When Ag4Au8Ga [Pmm2] is calculated with r²SCAN, the unit cell volume is 239.5 Å³ and the number of formula units Z is 1. We ran GGA-PBEsol on orthorhombic In2Ga3AlSb6 [#25] and found that its unit cell volume is 368.1 Å³ and its number of atoms in the cell is 12. When monoclinic Ba3OSe2 [#15] is calculated with r2SCAN+rVV10, the unit cell volume is 1557 Å³, the number of atoms in the cell is 48 and the volume per atom is 32.44 Å³. When orthorhombic Mg3Ag3Zn2 [#71] is calculated with GGA-PBEsol, the unit cell volume (Z = 2) is 269.1 Å³. We ran rVV10 on monoclinic C4Se6 [#14] and found that its unit cell volume is 445.5 Å³, its number of formula units Z is 2 and its volume per atom is 22.27 Å³. When cubic PdCu2Al [#216] is calculated with PET-OMat-S (machine-learned potential), the unit cell volume is 212.7 Å³ and the number of formula units Z is 4. When monoclinic Ag2CuAl3 [#6] is calculated with PET-OMat-S (machine-learned potential), the unit cell volume is 95.03 Å³ and the number of atoms in the cell is 6. When monoclinic V3F8 [#12] is calculated with r2SCAN+U, the unit cell volume (Z = 2) is 282.7 Å³. We ran r²SCAN on orthorhombic NbMo [#65] and found that its unit cell volume (12 atoms) is 200.8 Å³. When rhombohedral RaSeCl6 [#166] is calculated with r2SCAN+rVV10, the unit cell volume (hexagonal axes, 24 atoms) is 645.6 Å³. We ran r²SCAN on tetragonal Y3Pd7Ge2 [#139] and found that its unit cell volume is 441.4 Å³ and its number of formula units Z is 2. When monoclinic H3P2OBr3 [#8] is calculated with r2SCAN+D3, the unit cell volume is 373.1 Å³, the number of formula units Z is 2 and the volume per atom is 20.73 Å³. When CsCl-type IrAl is calculated with GGA-PBE, the unit cell volume (Z = 1) is 27.44 Å³ and the volume per atom is 13.72 Å³. We ran PET-OMAD-S (machine-learned potential) on tetragonal LuSc3Zn2In2 [#107] and found that its unit cell volume is 326.3 Å³ and its number of formula units Z is 2. We ran r²SCAN on triclinic Na8Al6HSi6O26F [#1] and found that its unit cell volume (48 atoms) is 662.4 Å³. We ran r²SCAN on monoclinic TiNb2Te4 [#12] and found that its unit cell volume is 345.4 Å³ and its number of formula units Z is 2. We ran PBEsol+D3(BJ) on orthorhombic MgSeO4 [#63] and found that its unit cell volume is 285.9 Å³ and its number of formula units Z is 4. When Ga2Te5 [C2/m] is calculated with r2SCAN+rVV10, the unit cell volume is 448.1 Å³ and the number of formula units Z is 2. When orthorhombic PbSnSSe [#38] is calculated with vdW-DF-C09, the unit cell volume is 207.3 Å³, the number of formula units Z is 2 and the volume per atom is 25.91 Å³. When R8 Si [R-3] is calculated with GGA-PBEsol, the unit cell volume (hexagonal axes, 24 atoms) is 425.8 Å³. We ran r2SCAN+rVV10 on MgSe [P63/mmc] and found that its unit cell volume (Z = 2) is 97.36 Å³ and its volume per atom is 24.34 Å³. When triclinic LiCu15Cd8Si8Se24S8 [#1] is calculated with r2SCANh, the unit cell volume (Z = 1) is 1380 Å³. We ran HSE on chalcopyrite MgSiAs2 [I-42d] and found that its unit cell volume (16 atoms) is 373.2 Å³. We ran GFN1-xTB (tight binding) on HfTi3O8 [P2] and found that its unit cell volume is 115.9 Å³, its number of atoms in the cell is 12 and its volume per atom is 9.658 Å³. When 1T-NbS2 is calculated with r²SCAN, the unit cell volume is 61.08 Å³ and the number of atoms in the cell is 3. When orthorhombic Zn2TaN3 [#26] is calculated with r2SCAN+rVV10, the unit cell volume is 305.0 Å³ and the number of atoms in the cell is 24. When rhombohedral V5Cd2C3 [#166] is calculated with GGA-PBE, the unit cell volume (hexagonal axes, 30 atoms) is 376.5 Å³. When orthorhombic InGaAlAs3 [#44] is calculated with PET-OMAD-S (machine-learned potential), the unit cell volume is 294.4 Å³ and the number of formula units Z is 2. When PbGe4C [P3m1] is calculated with LDA, the unit cell volume (6 atoms) is 116.8 Å³ and the volume per atom is 19.47 Å³. When tetragonal CrPd2Ni [#119] is calculated with GGA-PBEsol, the unit cell volume is 104.0 Å³, the number of formula units Z is 2 and the volume per atom is 13.00 Å³. We ran GGA-PBE on Pt2CuAl [P4/mmm] and found that its unit cell volume (Z = 1) is 56.45 Å³. When monoclinic Au4AgIn [#12] is calculated with GGA-PBEsol, the unit cell volume (12 atoms) is 210.3 Å³.